| Compound | Symmetry | Theory | Remark | Result |
|---|---|---|---|---|
| GaBAs2 | R3m | r2SCAN meta-GGA | - | volume of the unit cell (hexagonal axes) 217.7 Å³; number of formula units Z 3 |
| alpha-MoTe2 | - | rVV10 | - | volume of the unit cell (6 atoms) 159.6 Å³ |
| orthorhombic SrPtO3 | Pnma, #62 | r2SCAN meta-GGA | - | volume of the unit cell (Z = 4) 250.2 Å³ |
| hexagonal TmH3 | P63/mmc, #194 | SevenNet-l3i5 (machine-learned potential) | - | volume of the unit cell 72.10 Å³; number of atoms in the cell 8; volume per atom 9.013 Å³ |
| tetragonal Cs2MnGaO4(OH)4 | I-4, #82 | r²SCAN+rVV10 | - | volume of the unit cell 520.3 Å³; number of atoms in the cell 32 |
| cubic VRuSi | F-43m, #216 | DFT-LDA | - | volume of the unit cell 179.0 Å³; number of formula units Z 4; volume per atom 14.92 Å³ |
| hcp Y | - | DFT (PBE) | - | volume of the unit cell (2 atoms) 65.55 Å³; volume per atom 32.78 Å³ |
| tetragonal CoPt5 | P4/mmm, #123 | DFT (PBEsol) | - | volume of the unit cell 85.95 Å³; number of formula units Z 1 |
| ZrTiO4 | P-4m2 | DFT (PBEsol) | - | volume of the unit cell (6 atoms) 62.20 Å³ |
| tetragonal Hf5Sb4 | I4/m, #87 | r2SCAN meta-GGA | - | volume of the unit cell (18 atoms) 453.6 Å³ |
| hexagonal Cs2AgCuTe2 | P-6m2, #187 | r2SCAN meta-GGA | - | volume of the unit cell (6 atoms) 216.1 Å³; volume per atom 36.02 Å³ |
| rhombohedral HfNb2Si2C5 | R3m, #160 | DFT (PBEsol) | - | volume of the unit cell (hexagonal axes, Z = 3) 384.9 Å³; volume per atom 12.83 Å³ |
| BaSrSi4 | P2/m | PET-MAD-S 1.6 (machine-learned potential) | - | volume of the unit cell 147.1 Å³; number of atoms in the cell 6 |
| orthorhombic Mg3V2O8 | Cmce, #64 | r²SCAN+U | - | volume of the unit cell 572.5 Å³; number of formula units Z 4; volume per atom 11.01 Å³ |
| tetragonal Hg5Se2Te3 | I-4m2, #119 | AM05+U | - | volume of the unit cell 654.6 Å³; number of formula units Z 2 |
| LaZnIn2 | C2/m | r²SCAN+D3(BJ)-ATM+SOC | - | volume of the unit cell (Z = 2) 199.1 Å³ |
| hexagonal Sc3CoAl3Sn2 | P-62m, #189 | MACE-MPA-0 (machine-learned potential) | - | volume of the unit cell (9 atoms) 172.2 Å³; volume per atom 19.13 Å³ |
| monoclinic GaAlN2 | Cm, #8 | DFT (PBE) | - | volume of the unit cell 268.6 Å³; number of formula units Z 6; volume per atom 11.19 Å³ |
| orthorhombic Cr2ZrTi2CO4 | Imm2, #44 | r2SCAN meta-GGA | doubtful | volume of the unit cell (Z = 2) 206.7 Å³; volume per atom 10.34 Å³ |
| Ag7AsS6 | P213 | r2SCAN meta-GGA | - | volume of the unit cell 1161 Å³; number of formula units Z 4 |
| tetragonal Ni3Cu2Al5 | P4/mmm, #123 | DFT (PBE) | - | volume of the unit cell (10 atoms) 125.8 Å³; volume per atom 12.58 Å³ |
| GeZnO2 | P4/nmm | rev-vdW-DF2 | - | volume of the unit cell (8 atoms) 120.0 Å³ |
| orthorhombic Tl2UO4 | Cmce, #64 | r²SCAN+rVV10 | - | volume of the unit cell 521.4 Å³; number of atoms in the cell 28 |
| Y4Ir3Pd | P4/mmm | r2SCAN meta-GGA | - | volume of the unit cell 161.9 Å³; number of atoms in the cell 8; volume per atom 20.24 Å³ |
| monoclinic In3AsS3 | Cm, #8 | r2SCAN meta-GGA | - | volume of the unit cell (14 atoms) 393.8 Å³ |
| tetragonal NbAg | P4/mmm, #123 | DFT (PBEsol) | - | volume of the unit cell 33.55 Å³; number of formula units Z 1 |
| CsCl-type AuZn | - | DFT-LDA | - | volume of the unit cell (2 atoms) 29.54 Å³; volume per atom 14.77 Å³ |
| rhombohedral PtCoOSe | R3m, #160 | PET-OMat-S (machine-learned potential) | - | volume of the unit cell (hexagonal axes) 180.8 Å³; number of atoms in the cell 12 |
| rhombohedral LuAl3O6 | R3, #146 | DFT (PBEsol) | - | volume of the unit cell (hexagonal axes, Z = 3) 284.5 Å³; volume per atom 9.483 Å³ |
| orthorhombic K5Ni2O6 | Immm, #71 | r2SCAN meta-GGA | - | volume of the unit cell (Z = 2) 459.2 Å³ |
| monoclinic Ni6Ge5 | C2/m, #12 | r2SCAN meta-GGA | - | volume of the unit cell (Z = 4) 555.7 Å³ |
| YAuTe2 | P-421m | r2SCAN meta-GGA | - | volume of the unit cell (Z = 2) 231.3 Å³ |